Calculated properties

- LaHf2Zn9 in R-3m, rhombohedral: r2SCAN meta-GGA elastic constant (C11) 174 GPa, elastic constant (C12) 62.9 GPa, elastic constant (C13) 68.1 GPa, elastic constant (C33) 162 GPa, elastic constant (C44) 64.0 GPa, elastic constant (C14) -2.3 GPa
- CaAg2(CO3)2 in R-3, rhombohedral: r2SCAN meta-GGA (remark: elastically unstable) elastic constant (C15) 8.7 GPa